Simulation summary

r2SCAN+rVV10 gives C₆H₉N₂O₅P [#9] a calculated band-gap energy of 3.35 eV. rev-vdW-DF2 gives a free-standing 2D crystal of ZrSHCl [#160] (layer count 1) a cleaving energy of 0.33 J/m^2.